crystal, space group, theory, result
Ba4SeSH4, Cmmm, vdW-DF3-opt2, E_f -1.20 eV per atom
cubic CoCuSnTi, F-43m, SCAN, cell volume per atom 14.0 Å^3/atom
Ba4Ga6O12S, I-43m, DFT-r2SCAN, energy above the hull (EAH) 40 meV atom⁻¹; cohesive energy 5.12 eV per atom; ρ 4.30 g/cm3
hexagonal Al3ZnZr2, P6_3/mmc, DFT-r2SCAN, absorption cross section per unit volume of a small sphere in water from 400 to 700 nm 12 μm²/μm³; absorption cross section per unit volume of a small sphere in water from 700 to 1350 nm 4.2 μm²/μm³